Calculated properties

| Compound | Symmetry | Functional | Result |
|---|---|---|---|
| RbAlMo2O8 | P-3m1 | r2SCAN | mean Bader basin volume (Rb) 25.3 Å³; mean Bader basin volume (Al) 3.2 Å³; mean Bader basin volume (Mo) 11.5 Å³; mean Bader basin volume (O) 17.6 Å³ |
| Y2Rh9B6 | P6/mmm | r2SCAN | mean Bader basin volume (Y) 15.3 Å³; mean Bader basin volume (Rh) 17.1 Å³; mean Bader basin volume (B) 7.4 Å³ |
| IrV2S6 | P-1 | r²SCAN+rVV10 | mean Bader basin volume (Ir) 14.7 Å³; mean Bader basin volume (V) 8.6 Å³; mean Bader basin volume (S) 22.2 Å³ |
| LaCuAl | C2/m | r2SCAN | mean Bader basin volume (La) 24.3 Å³; mean Bader basin volume (Cu) 21.7 Å³; mean Bader basin volume (Al) 19.9 Å³ |
| Zr4ZnC2 | Cmcm | r2SCAN | mean Bader basin volume (Zr) 14.9 Å³; mean Bader basin volume (Zn) 24.1 Å³; mean Bader basin volume (C) 15.6 Å³ |
| CdScF5 | C2/c | r2SCAN | mean Bader basin volume (Cd) 14.4 Å³; mean Bader basin volume (Sc) 8.1 Å³; mean Bader basin volume (F) 16.3 Å³ |
| La8CoAg2 | C2/m | r2SCAN | mean Bader basin volume (La) 33.6 Å³; mean Bader basin volume (Co) 25.1 Å³; mean Bader basin volume (Ag) 33.8 Å³ |
| Tl2MgNp3O12 | P-1 | r²SCAN+U | mean Bader basin volume (Tl) 35.6 Å³; mean Bader basin volume (Mg) 4.6 Å³; mean Bader basin volume (Np) 13.8 Å³; mean Bader basin volume (O) 16.0 Å³ |